Cs2CoCl6 (Fm-3m) by HSE06 -> cell volume V 1127 Å³, number of atoms in the cell 36, volume per atom 31.30 Å³
La3CuO2S3 (Pnma) by BLYP -> unit cell volume (Z = 4) 742.0 Å³
NaLi4AuO4 (C2/m) by r²SCAN -> conventional cell volume (Z = 2) 216.4 Å³
NiIrGe2 (P21/m) by r²SCAN -> conventional cell volume (Z = 2) 117.2 Å³
Nb8Fe15Ru (R-3m) by r²SCAN -> unit cell volume (hexagonal axes, 72 atoms) 995.8 Å³, volume per atom 13.83 Å³
Ba2OI2 (Cmmm) by PBE -> unit cell volume (10 atoms) 361.1 Å³
Y2Pt4InGe3 (P-4m2) by r²SCAN -> cell volume (Z = 1) 190.2 Å³
B2 PdAl (Pm-3m) by r²SCAN -> volume of the conventional unit cell (2 atoms) 28.43 Å³
RbAl2Ge2 (I4/mmm) by r²SCAN -> cell volume V 255.8 Å³, number of formula units Z 2
La5YGe4 (P1) by r²SCAN -> cell volume V (30 atoms) 894.9 Å³
C8H6N2O4 (C2221) by r2SCAN+rVV10 -> conventional cell volume 744.8 Å³, number of atoms in the cell 80
RuAlB (Cmcm) by r²SCAN -> cell volume (Z = 4) 132.1 Å³
CsBaP7 (P21/m) by r2SCAN+rVV10 -> unit cell volume 552.1 Å³, number of formula units Z 2, volume per atom 30.67 Å³
Sc2AlN3 (Immm) by vdW-DF2 -> cell volume 134.0 Å³, number of atoms in the cell 12
LaAuGe2 (R-3m) by SG4 -> unit cell volume (hexagonal axes, Z = 3) 253.2 Å³
In4AsSb3 (Cmmm) by PBE -> volume of the unit cell 432.4 Å³, number of formula units Z 2
C6H8O4 (P-1) by r2SCAN+rVV10 -> unit cell volume (18 atoms) 154.8 Å³, volume per atom 8.599 Å³
Fe5Pt3 (Im-3m) by PBEsol -> cell volume V (16 atoms) 212.3 Å³
Ti4MoRe5 (P4/mmm) by r²SCAN -> conventional cell volume 150.1 Å³, number of atoms in the cell 10
BaCaNb2O6 (P4/mmm) by MACE-MPA-0 (machine-learned potential) -> volume of the conventional unit cell 137.1 Å³, number of formula units Z 1
MgZnSe2 (R-3m) by LDA -> cell volume (hexagonal axes) 225.5 Å³, number of formula units Z 3
Mg2CdSeS2 (Cmc21) by r2SCAN+rVV10 -> cell volume (24 atoms) 584.9 Å³, volume per atom 24.37 Å³
Sc3O (P63/mcm) by SevenNet-0 (machine-learned potential) -> unit cell volume 141.3 Å³, number of atoms in the cell 8
rocksalt lutetium nitride by r2SCAN+rVV10 -> volume of the conventional unit cell 105.3 Å³, number of formula units Z 4, volume per atom 13.16 Å³
TlInCl2 (Pmmn) by r2SCAN+rVV10 -> cell volume (8 atoms) 232.4 Å³, volume per atom 29.05 Å³
PdAu (I41/amd) by r²SCAN -> unit cell volume 129.4 Å³, number of formula units Z 4, volume per atom 16.18 Å³
Hf2Ir3Ni4 (C2/m) by PET-OMat-S (machine-learned potential) -> unit cell volume (18 atoms) 264.3 Å³, volume per atom 14.68 Å³
CeFe3Al2 (Cmmm) by r²SCAN -> unit cell volume 196.2 Å³, number of atoms in the cell 12
AsPO4 (Cmcm) by PBEsol+D3 -> cell volume V (24 atoms) 287.8 Å³
AgGaP2Se6 (P-31c) by optPBE-vdW -> unit-cell volume (Z = 2) 500.1 Å³
Ba4P2O (I4/mmm) by r2SCAN+rVV10 -> volume of the conventional unit cell (Z = 2) 438.5 Å³, volume per atom 31.32 Å³
Y6NiZnSn (Immm) by r²SCAN -> unit-cell volume 960.1 Å³, number of formula units Z 4